First-principles data

Cd2KRbAs2 in P-3m1 by PET-OMat-S (machine-learned potential) → cell volume V 195.8 Å³, number of formula units Z 1, volume per atom 32.64 Å³
CaOCl in C2/m by rev-vdW-DF2 → cell volume V (12 atoms) 233.3 Å³
Ag2AuMg3 in P4/mmm by r²SCAN → cell volume V (6 atoms) 107.0 Å³
K2CdGeTe4 in I-4 by r²SCAN+SOC → cell volume V 611.9 Å³, number of atoms in the cell 16
Ti3Al in Pmmn by PET-OMAD-S (machine-learned potential) → cell volume V 129.5 Å³, number of atoms in the cell 8, volume per atom 16.19 Å³
Zr2Ni in I4/mcm by PW91 → cell volume V 220.3 Å³, number of atoms in the cell 12
GdCs5Te4 in P-4m2 by PBE → cell volume V 1234 Å³, number of atoms in the cell 20, volume per atom 61.71 Å³
Si3As4 in C2/m by r²SCAN → cell volume V (Z = 4) 733.0 Å³
W2Ti13O32 in C2 by r²SCAN+rVV10 → cell volume V 987.9 Å³, number of formula units Z 2, volume per atom 10.51 Å³
Zn2SnSiAs4 in I-42m by HISS → cell volume V 367.8 Å³, number of atoms in the cell 16
SrBaB2F10 in Imm2 by r²SCAN → cell volume V 362.3 Å³, number of formula units Z 2, volume per atom 12.94 Å³
FeCa2LiN2 in P42/mnm by r²SCAN → cell volume V 188.4 Å³, number of atoms in the cell 12
BaW(PO4)2 in C2/m by r²SCAN+U → cell volume V 341.5 Å³, number of atoms in the cell 24
Ca2SbPtN2 in Pmmm by PBEsol → cell volume V (Z = 1) 106.6 Å³, volume per atom 17.77 Å³
Ru3Sc5 in P4/mmm by r²SCAN → cell volume V (Z = 1) 151.3 Å³
CaAs2O6 in P-31m by r²SCAN → cell volume V (Z = 1) 103.4 Å³